Calculated properties

crystal	functional	remark	interlayer binding energy [meV/Å²]	interface spacing [Å]	interface dipole barrier [eV]
MoTeS/ZrSeS heterobilayer	r²SCAN+rVV10	-	15.5	3.29	-0.00241
PtSeS/GaSe heterobilayer	r²SCAN+rVV10	-	13.38	3.425	0.148
MoTeSe/GaTe heterobilayer	r²SCAN+rVV10	-	14.6	3.60	0.122
PtS2/WSe2 heterobilayer	r²SCAN+rVV10	-	16.02	3.453	0.073
MgAl2Se4 on MoTeS	r²SCAN+rVV10	-	14.54	3.481	-0.152
In2Se3-oct/PtTeS heterobilayer	r²SCAN+rVV10	-	14.9	3.23	-0.145
HfSSe/PtTe2 heterobilayer	r²SCAN+rVV10	unreliable, as it has next to no gap	14.4	3.58	0.262
HfS2 on HfSe2	r²SCAN+rVV10	-	13.76	3.365	0.007
GaS/In2Se3-oct heterobilayer	r²SCAN+rVV10	-	12.46	3.466	-0.123